Simulation summary

According to r²SCAN+rVV10, the Au(001)/VN(110) interface has an interface separation energy of 2.27 J/m2, a work of adhesion (limited to the metal's work of cohesion) of 2.27 J/m2 and an interfacial distance of 2.25 Å.

At the r²SCAN+rVV10 level, Cd(0001) on SrO(001) (rock salt structure) (remark: this method failed a lab check: a work of adhesion's change between two substrates) shows an interface separation energy of 0.72 J/m2, a work of adhesion (limited to the metal's work of cohesion) of 0.72 J/m2 and a contact angle θ of 55 degrees.

At the r²SCAN+rVV10 level, YMg(110)/TiTe$_2$(0001) shows a work of separation per unit area of 1.59 J/m2, a minimum interfacial distance of 2.78 Å and a Φ(film) − Φ(substrate) of -1.29 eV.

At the r²SCAN+rVV10 level, CaO(100)/Bi$_2$SiO$_5$(100) shows a work of separation per unit area of 1.19 J/m2, a minimum interfacial distance of 2.18 Å and an interfacial dipole shift of -0.962 eV.

According to r²SCAN+rVV10, the K(110)/tungsten carbide-type TaN(10$\bar{1}$0) interface has an interface separation energy of 1.17 J/m2, a work of adhesion (limited to the metal's work of cohesion) of 0.26 J/m2, a contact angle θ of 0 degrees and an interfacial distance of 2.49 Å.

According to r²SCAN+rVV10, SnWO$_4$(110)/triclinic HfZrO$_4$(101) [baddeleyite (-101)] has a work of separation per unit area of 1.14 J/m2, a minimum interfacial distance of 2.06 Å and an interfacial dipole shift of 2.17 eV.

At the r²SCAN+rVV10 level, rock-salt NbN(100)/BaS$_3$(001) (remark: this method failed a lab check: work of separation) shows a work of separation per unit area of 1.50 J/m2.

According to r²SCAN+rVV10, cubic PbTiO$_3$(100)/GaAs(100), lattice match 2 has a work of separation per unit area of 1.25 J/m2, a minimum interfacial distance of 1.88 Å and an interfacial dipole shift of -0.448 eV.

At the r²SCAN+rVV10 level, Pca21 HfO2(110) on P4mm BaTiO3(110) shows a work of separation per unit area of 2.04 J/m2, a minimum interfacial distance of 1.94 Å and an interfacial dipole shift of 0.778 eV.

At the r²SCAN+rVV10 level, ZrS$_3$(001)/HfO$_2$(011) [Pbca] shows a work of separation per unit area of 0.45 J/m2, a minimum interfacial distance of 2.85 Å and an interfacial dipole shift of -0.68 eV.

According to r²SCAN+rVV10, the Rh(111)/La-terminated La$_2$SiO$_5$(010) interface (remark: this method failed a lab check: a work of adhesion's change between two substrates) has an interface separation energy of 1.19 J/m2, a work of adhesion (limited to the metal's work of cohesion) of 1.19 J/m2 and a contact angle θ of 124 degrees.

According to r²SCAN+rVV10, NdZn(100)/Si$_3$Ge(110) [diamond structure (100)] (remark: this method failed a lab check: work of separation) has a work of separation per unit area of 2.68 J/m2.

According to r²SCAN+rVV10, TiO$_2$(100) [P4$_2$/mnm]/PbSe(100) has a work of separation per unit area of 0.32 J/m2, a minimum interfacial distance of 2.93 Å and an interfacial dipole shift of 0.47 eV.

At the r²SCAN+rVV10 level, C2/c LaNbO4(010) on I41/amd HfSiO4(110) shows a work of separation per unit area of 0.998 J/m2, a minimum interfacial distance of 2.03 Å and an interfacial dipole shift of -0.717 eV.

At the r²SCAN+rVV10 level, ZnTe(110)/PbTe(100) shows a work of separation per unit area of 0.251 J/m2, a minimum interfacial distance of 2.73 Å and an interfacial dipole shift of 0.399 eV.

At the r²SCAN+rVV10 level, Fm-3m NbN(100) on P-31m CdAs2O6(10-10) (remark: this method failed a lab check: work of separation) shows a work of separation per unit area of 3.21 J/m2.

According to r²SCAN+rVV10, Li$_3$As(0001)/cubic GeTe(111) has a work of separation per unit area of 0.713 J/m2, a minimum interfacial distance of 2.51 Å and an interfacial dipole shift of -1.70 eV.

At the r²SCAN+rVV10 level, NiSi$_2$(110)/Ti$_2$InN(0001) shows a work of separation per unit area of 4.34 J/m2, a minimum interfacial distance of 2.41 Å and a Φ(film) − Φ(substrate) of -0.17 eV.

According to r²SCAN+rVV10, Pmmn Cu3Sn(100) on Cmc21 Mg2PN3(100) (remark: this method failed a lab check: work of separation) has a work of separation per unit area of 1.21 J/m2.

According to r²SCAN+rVV10, ZrRu(100)/HgIn(01$\bar{1}$2) has a work of separation per unit area of 3.10 J/m2, a minimum interfacial distance of 2.73 Å and a Φ(film) − Φ(substrate) of 0.04 eV.

At the r²SCAN+rVV10 level, Pt(111) on YF3(111) (β-YF3 structure) (remark: this method failed a lab check: a work of adhesion's change between two substrates) shows an interface separation energy of 0.56 J/m2, a work of adhesion (limited to the metal's work of cohesion) of 0.56 J/m2 and a contact angle θ of 137 degrees.

According to r²SCAN+rVV10, the Hf(0001)/graphite-type C(0001) interface (remark: this method failed its lab check) has an interface separation energy of 1.64 J/m2, a work of adhesion (limited to the metal's work of cohesion) of 1.64 J/m2 and a contact angle θ of 104 degrees.

According to r²SCAN+rVV10, Li(110)/Cu$_3$Au(110) has a work of separation per unit area of 2.36 J/m2, a minimum interfacial distance of 2.45 Å and a Φ(film) − Φ(substrate) of -1.53 eV.

At the r²SCAN+rVV10 level, Ir$_3$Si$_4$(100)/Pr$_2$O$_2$Te(101) (remark: this method failed a lab check: work of separation) shows a work of separation per unit area of 1.64 J/m2.

At the r²SCAN+rVV10 level, TiCoSb(110)/MgO(100), lattice match 2 shows a work of separation per unit area of 0.823 J/m2, a minimum interfacial distance of 2.10 Å and an interfacial dipole shift of 1.94 eV.

At the r²SCAN+rVV10 level, YPd$_3$(110)/ScPt(110) shows a work of separation per unit area of 3.37 J/m2, a minimum interfacial distance of 2.49 Å and a Φ(film) − Φ(substrate) of 0.75 eV.

At the r²SCAN+rVV10 level, the In(101)/corundum-type Al$_2$O$_3$(01$\bar{1}$2) interface (remark: this method failed a lab check: a work of adhesion's change between two substrates) shows an interface separation energy of 0.57 J/m2, a work of adhesion (limited to the metal's work of cohesion) of 0.57 J/m2 and a contact angle θ of 84 degrees. As measured, In on Al2O3 has a work of adhesion of 0.245 J/m² (liquid metal, at metal's melting point).

At the r²SCAN+rVV10 level, Cmc21 Al4CO4(010) on Pbcm PbO(100) shows a work of separation per unit area of 0.29 J/m2, a minimum interfacial distance of 3.07 Å and an interfacial dipole shift of 0.48 eV.

According to r²SCAN+rVV10, body-centered cubic W(110)/4H SiC(10$\bar{1}$0) (remark: this method failed a lab check: work of separation) has a work of separation per unit area of 4.01 J/m2.

According to r²SCAN+rVV10, Bi(0001) on Nb2O5(110) (B-type pentoxide structure) (remark: this method failed a lab check: a work of adhesion's change between two substrates) has an interface separation energy of 0.37 J/m2, a work of adhesion (limited to the metal's work of cohesion) of 0.37 J/m2 and a contact angle θ of 79 degrees.

According to r²SCAN+rVV10, trigonal Si$_3$N$_4$(10$\bar{1}$0)/AlInN$_2$(100) [wurtzite (11-20)] has a work of separation per unit area of 3.32 J/m2, a minimum interfacial distance of 1.75 Å and an interfacial dipole shift of 2.49 eV.

At the r²SCAN+rVV10 level, HfMo$_2$(110)/YScO$_3$(100) (remark: this method failed a lab check: work of separation) shows a work of separation per unit area of 2.51 J/m2.